Calculated properties

ordered K2HgI1.5Br2.5 [P1, no. 1] by r2SCAN+rVV10 => unit cell volume (14 atoms) 515.9 Å³
YGaN2 [P-4m2, no. 115] by rSCAN => unit cell volume 58.67 Å³, number of atoms in the cell 4
SnZrSrBaO6 [F-43m, no. 216] by DFT (r2SCAN) => unit cell volume 565.6 Å³, number of atoms in the cell 40
PtMo3 [P2/m, no. 10] by DFT (PBEsol) => unit cell volume 60.95 Å³, number of formula units Z 1